Calculated properties

the iridium(100)/arsenic(0001) interface was studied in r²SCAN+rVV10, where its W_sep equals 2.74 J/m^2, its shortest interatomic distance across the interface equals 2.36 Å and its work function difference (Ir minus As) equals 1.31 eV.
Within r²SCAN+rVV10, CsFeTiSe3 in P21/m is found to have a μ_0M_s of 0.22 T and a spin polarisation P(E_F) of -99 %.
ScCuGa in P-62m was studied in r2SCAN meta-GGA, where its E_f equals -0.53 eV atom⁻¹.
Within r²SCAN+rVV10, the (10-2) surface of BaZnVF7 in P21/c is found to have a surface energy per unit area of 0.59 J/m^2.
Cs6MoP4 in P63mc was studied in r²SCAN+rVV10, where its effective mass of holes in the a–b plane equals 1.9 mₑ and its m_h* along c equals 1.2 mₑ.
Na2Fe2GeO6 in P43 was studied in r²SCAN+U, where its energy of the lowest non-ferromagnetic order relative to the ferromagnetic state equals -184 meV per magnetic atom.
Within r2SCAN meta-GGA, NaNiIO6 in P312 (for T = 600 K) is found to have a κ_ph ∥ a of 8.4 W/m·K, a phonon thermal conductivity along b of 8.4 W/m·K and a κ_L,c of 0.81 W/m·K.
Ca2FeTaO6 in P21/c was studied in r²SCAN+U, where its average volume per atom equals 11.7 A^3/atom.